Computed values

Formula & Space group & Functional & Result & observed \\
\hline
Sr4HgSi & P21/m & a learned potential, harmonic, at constant volume, without any electrons' part, on a structure that the potential relaxed and DFT didn't & harmonic phonon heat capacity at 298 K calculated with a machine-learned potential 146.4 J/(mol K) & - \\
rhombohedral CoSi & R3̄m & PBEsol+DMFT & electronic specific heat coefficient 6.620 mJ/(mol K²) & CoSi (B20, P213): Sommerfeld coefficient 1.1 mJ/(mol K²) \\
orthorhombic ZrNb₂Ga & Cmcm & r2SCAN & ΔE_hull 26 meV atom⁻¹; cohesive energy per atom 5.71 eV per atom; D(EF) 0.86 per eV per atom; bare electronic specific heat coefficient γ 8.12 mJ/(mol K²); mass per unit volume 7.70 g cm⁻³ & - \\
CuMg14FeO16 & P4/mmm & r2SCAN+U & ΔE_hull 39 meV atom⁻¹; D(EF) 0.09 per eV per atom; bare electronic specific heat coefficient γ 6.4 mJ/(mol K²); mass per unit volume 3.96 g cm⁻³ & - \\
orthorhombic Co₂NbSi₂ & Fmmm & PBEsol+DMFT & electronic specific heat coefficient 6.640 mJ/(mol K²) & - \\
orthorhombic Ni₂Ge₃ & Pnma & r2SCAN & ΔE_hull 86 meV atom⁻¹; cohesive energy per atom 4.31 eV per atom; D(EF) 0.21 per eV per atom; bare electronic specific heat coefficient γ 2.50 mJ/(mol K²); mass per unit volume 7.61 g cm⁻³ & - \\
tetragonal Nb₁₄WIn & P4/mmm & r2SCAN & ΔE_hull 17 meV atom⁻¹; cohesive energy per atom 6.29 eV per atom; D(EF) 1.12 per eV per atom; bare electronic specific heat coefficient γ 42.4 mJ/(mol K²); mass per unit volume 9.18 g cm⁻³; formation energy with SOC -0.011 eV per atom & - \\
monoclinic Rb₃FeS₃ & P2₁/c & r2SCAN+rVV10 & heat capacity Cv at 50 K 76.3 J/(mol K); heat capacity Cv at 100 K 122.5 J/(mol K); heat capacity Cv at 200 K 154.7 J/(mol K); heat capacity Cv at 298 K 164.5 J/(mol K); heat capacity Cv at 600 K 172.2 J/(mol K); heat capacity Cv at 1000 K 173.6 J/(mol K) & - \\
orthorhombic Sc₄SnBiN & Cmcm & r2SCAN & ΔE_hull 36 meV atom⁻¹; cohesive energy per atom 4.91 eV per atom; D(EF) 0.47 per eV per atom; bare electronic specific heat coefficient γ 7.70 mJ/(mol K²); mass per unit volume 5.97 g cm⁻³; formation energy with SOC -1.118 eV per atom & - \\
monoclinic Sn₂P₂S₆ & Pc & r2SCAN+rVV10 & heat capacity Cv at 50 K 73 J/(mol K); heat capacity Cv at 100 K 134 J/(mol K); heat capacity Cv at 200 K 191 J/(mol K); heat capacity Cv at 298 K 217 J/(mol K); heat capacity Cv at 600 K 240 J/(mol K); heat capacity Cv at 1000 K 246 J/(mol K) & heat capacity 240 J/(mol K) (298 K) \\
hexagonal CaCuSi & P6̄m2 & r2SCAN & ΔE_hull 14 meV atom⁻¹; cohesive energy per atom 3.97 eV per atom; D(EF) 0.46 per eV per atom; bare electronic specific heat coefficient γ 3.27 mJ/(mol K²); mass per unit volume 3.64 g cm⁻³ & - \\
orthorhombic La₂CeCuS₅ & Cmc2₁ & r2SCAN & ΔE_hull 27 meV atom⁻¹; cohesive energy per atom 5.50 eV per atom; D(EF) 0.30 per eV per atom; bare electronic specific heat coefficient γ 6.39 mJ/(mol K²); mass per unit volume 5.18 g cm⁻³ & - \\
rhombohedral TlCa₃I₈ & R3̄m & r2SCAN+rVV10 & ΔE_hull 38 meV atom⁻¹; cohesive energy per atom 3.19 eV per atom; D(EF) 0.33 per eV per atom; bare electronic specific heat coefficient γ 9.2 mJ/(mol K²); mass per unit volume 4.59 g cm⁻³; formation energy with SOC -1.452 eV per atom & - \\
orthorhombic NbW₃C₄ & Fmm2 & PBEsol+DMFT & electronic specific heat coefficient 6.168 mJ/(mol K²) & - \\
cubic Pd₁₂AuB₄ & Im3̄ & r2SCAN & ΔE_hull 69 meV atom⁻¹; cohesive energy per atom 4.74 eV per atom; D(EF) 0.40 per eV per atom; bare electronic specific heat coefficient γ 16.0 mJ/(mol K²); mass per unit volume 10.69 g cm⁻³; formation energy with SOC -0.183 eV per atom & - \\
A15 Mo₃Ga & - & r2SCAN & heat capacity Cv at 50 K 15.6 J/(mol K); heat capacity Cv at 100 K 53.6 J/(mol K); heat capacity Cv at 200 K 84.0 J/(mol K); heat capacity Cv at 298 K 92.0 J/(mol K); heat capacity Cv at 600 K 98.0 J/(mol K); heat capacity Cv at 1000 K 99.2 J/(mol K) & - \\
MoNAs & C2/m & PBEsol+DMFT & electronic specific heat coefficient 3.492 mJ/(mol K²) & - \\
tetragonal Rb₂AgF₄ & I4/mmm & r2SCAN & ΔE_hull 4 meV atom⁻¹; cohesive energy per atom 3.42 eV per atom; D(EF) 0.13 per eV per atom; bare electronic specific heat coefficient γ 2.17 mJ/(mol K²); mass per unit volume 4.43 g cm⁻³ & - \\
tetragonal Pt₅AlGe & P4/mmm & r2SCAN & ΔE_hull 3 meV atom⁻¹; cohesive energy per atom 5.73 eV per atom; D(EF) 0.42 per eV per atom; bare electronic specific heat coefficient γ 6.93 mJ/(mol K²); mass per unit volume 16.42 g cm⁻³; formation energy with SOC -0.563 eV per atom & - \\
orthorhombic YPd₅Ga₇ & Imm2 & r2SCAN & ΔE_hull 81 meV atom⁻¹; cohesive energy per atom 4.03 eV per atom; D(EF) 0.33 per eV per atom; bare electronic specific heat coefficient γ 10.0 mJ/(mol K²); mass per unit volume 8.68 g cm⁻³ & - \\
monoclinic ZrNF & P2₁/c & r2SCAN & phonon contribution to the entropy (T = 50 K) 2.7 J/(mol K); phonon contribution to the entropy (T = 100 K) 12.9 J/(mol K); phonon contribution to the entropy (T = 200 K) 37.5 J/(mol K); phonon contribution to the entropy (T = 298 K) 58.5 J/(mol K); phonon contribution to the entropy (T = 600 K) 103.5 J/(mol K); phonon contribution to the entropy (T = 1000 K) 140.1 J/(mol K) & - \\
hexagonal Co₁₂P₇ & P6̄ & r2SCAN & ΔE_hull 71 meV atom⁻¹; cohesive energy per atom 4.63 eV per atom; D(EF) 0.41 per eV per atom; bare electronic specific heat coefficient γ 18.2 mJ/(mol K²); mass per unit volume 7.64 g cm⁻³ & - \\
cubic NbNiCuAl & F4̄3m & PBEsol & lowest ω_opt(Γ) (< 0 if imaginary) 141.2 cm-1; average linear CTE at 300 K 10.41 ppm/K; Gruneisen gamma at 300 K 1.956; isobaric heat capacity at 300 K 96.00 J/(mol K); entropy (298.15 K) 132.48 J/(mol K) & - \\
orthorhombic ordered Ta₀.₂₅Nb₀.₇₅Mo & Pmmm & r2SCAN & ΔE_hull 2 meV atom⁻¹; cohesive energy per atom 6.37 eV per atom; D(EF) 0.57 per eV per atom; bare electronic specific heat coefficient γ 2.66 mJ/(mol K²); mass per unit volume 10.52 g cm⁻³; formation energy with SOC -0.148 eV per atom & - \\